Simulation summary

Q: What does r2SCAN+rVV10 give for GaSn4Se6 (space group Cc)?
A: The occupation n_4s per Ga atom is 1.0, the Ga 4s-band center vs. E_F (occupied states) is -8.27 eV, the occupation n_4p per Ga atom is 1.8, the occupation n_5s per Sn atom is 1.8, the Sn 5s-band center vs. E_F (occupied states) is -6.33 eV and the occupation n_5p per Sn atom is 1.8.

Task: estimate the r2SCAN result for Pd3Ag2Ga8 (space group P2/m).
Answer: occupation n_4d per Pd atom 9.3, Pd 4d-band center vs. E_F (occupied states) -3.89 eV, occupation n_4d per Ag atom 9.7, Ag 4d-band center vs. E_F (occupied states) -5.68 eV, occupation n_4s per Ga atom 1.2 and Ga 4s-band center vs. E_F (occupied states) -6.51 eV